First-principles data

* PbNa<sub>2</sub>TeO<sub>6</sub> (R-3, No. 148): r²SCAN formation enthalpy -1.4 eV atom⁻¹
* LiPdAuZn (I4/mmm): r2SCAN+rVV10 density ρ 11.09 g/cc, E<sub>coh</sub> 3.38 eV atom⁻¹, D(E<sub>F</sub>) 0.24 per eV per atom
* CuS (P-3m1, No. 164): phonons alone in PBEsol, at 300 K electron λ<sub>mfp</sub>(300 K) 6.1 nm
* Ba<sub>4</sub>RbSb<sub>3</sub>O (I4/mcm, No. 140): G0W0 from r2SCAN (with r2SCAN's spin-orbit coupling added) computed direct QP gap (G₀W₀+SOC) 2.03 eV, smallest vertical gap minus band gap by single-shot GW including spin-orbit effects 0.09 eV
* UAuP (P63/mmc): GGA-PBE computed electronic band gap 0.0 eV
* Pt<sub>4</sub>Gd<sub>3</sub>Se (P4/mmm, No. 123): r²SCAN shear modulus 52 GPa, elastic modulus 136 GPa
* MnBeF<sub>4</sub> (I4<sub>1</sub>/a, No. 88), start: HSE06: G0W0 from HSE06 G0W0 quasiparticle band gap with an HSE06 starting point 9.23 eV, smallest direct QP gap between same-spin bands from one-shot GW on HSE06 9.45 eV, exchange splitting of the conduction band minimum from G0W0 on top of HSE06 0.80 eV, splitting between majority- and minority-spin valence band edges in HSE06-based G0W0 2.39 eV
* TiSiC<sub>2</sub> (P3m1, No. 156), +1% uniaxial strain along [1-100]: r²SCAN V/N 12 Å³/atom